Formula & Symmetry & System & experiment & Theory & Result \\
\hline
rocksalt lithium bromide & - & - & density = 3.46 g/cm³ (rock-salt), cohesive energy = 622.48 kJ/mol (standard enthalpy of atomisation at 298 K) & r²SCAN+rVV10 & density 3.59 g cm⁻³; E$_{compound}$ − E$_{competing}$ phases -927 meV atom⁻¹; E$_{coh}$ 3.29 eV/atom \\
cobalt ditelluride & - & 2D sheet, bilayer, parallel stacking, Te above subsurface Te & - & rev-vdW-DF2 & mean density of states in a window of roughly ±0.2 eV centred on E$_F$ 0.575 states/eV per atom \\
YNiTe & P-3m1 & - & - & the learned potential PET-OMATPES, at its own relaxed structure and not DFT's & volume after relaxation with a machine learning potential 26.12 Å^3/atom; MLFF-predicted E$_{form}$ after MLFF relaxation -0.739 eV/atom; MLIP energy above competing phases (MLIP-relaxed structures) 387 meV atom⁻¹ \\
CuAl3 & R-3m & - & - & PBE & mean density of states in a window of roughly ±0.2 eV centred on E$_F$ 0.361 states/eV per atom \\
Ca$_2$NSbSr & No. 123 & - & - & LAK & hole eff. mass (directional harmonic avg.) 0.212 m_0 \\
AlBeF$_7$Zn & No. 11 & - & - & r²SCAN & density 3.21 g cm⁻³; E$_{coh}$ 4.82 eV/atom \\
AgIrO$_8$S$_2$ & No. 12 & - & - & r²SCAN & density 5.42 g cm⁻³; E$_{compound}$ − E$_{competing}$ phases -4 meV atom⁻¹; E$_{coh}$ 4.30 eV/atom \\
SSb$_2$Se$_2$ & No. 11 & - & - & r²SCAN & density 5.06 g cm⁻³; E$_{compound}$ − E$_{competing}$ phases 7 meV atom⁻¹; E$_{coh}$ 2.91 eV/atom \\